Cd3Tl2Sb3 (C2/m) by r2SCAN+rVV10 -> ΔE(VB1–VB2) 0.02 eV
MnVO4·H2O (C2/c) by r2SCAN+U shifted to the HSE06 gap -> threshold energy for direct absorption of 1 per micrometer 3.42 eV, theoretical absorption edge offset above Eg 0.32 eV, threshold energy for direct absorption of 10 per micrometer 4.26 eV, α_dir(589 nm) 0.00 per μm, limiting efficiency of a 0.5-micrometre-thick solar cell based on the direct absorption spectrum 1.7 %
HfPdAu2 (Pmmn) by r²SCAN -> bulk modulus K 175 GPa
Mg2Au9 (C2/m) by r²SCAN -> C46 4.4 GPa
VPd4Pt3 (Pmmn) by r²SCAN -> magnetization M 0.00 Bohr magnetons per atom
AgPb2US5 (Cmc21) by r2SCAN+rVV10 -> energy offset ΔE to the next same-spin valence band 0.00 eV
Ta2NbOs2 (105) surface (I4/mmm) by r²SCAN -> work function Φ 4.55 eV
CaTi(BO3)2 (R-3) by r2SCAN with independent particles and HSE06's gap, where absorption reaches 1 per μm -> optical absorption edge taken at α = 1 μm⁻¹ 4.91 eV
ZnNi2F6 (P42/mnm) by HSE -> electronic dielectric constant 2.40, optical index n 1.55, optical birefringence 0.035, sub-bandgap reflectance 0.046, electronic polarizability volume 7.70 Å³ per formula unit
Zn7Ni8SnO16 (R-3m) by r2SCAN+U -> crystal density 6.87 g/cm3, E_hull (compound itself excluded from the hull) 166 meV atom⁻¹
YSc3O6 (Ia-3), Mg_Y by DD-RSH-CAM -> zero-phonon line (ZPL) for electron capture at q = 0 5.24 eV, lattice relaxation energy for electron capture by the 0 charge state 1.58 eV, average vibrational quantum for electron capture by a centre of charge 0 56 meV, lower-bound estimate of the Huang–Rhys parameter S for electron trapping in charge state 0 28.5, classical energy barrier to non-radiative electron capture by the defect in charge state 0 2.11 eV, emission maximum assuming radiative electron capture by a center of charge 0 3.66 eV
KCu3F8 (C2/m) by r²SCAN -> Bader partial charge averaged over K sites 0.90 e, Bader partial charge averaged over Cu sites 1.54 e, Bader partial charge averaged over F sites -0.69 e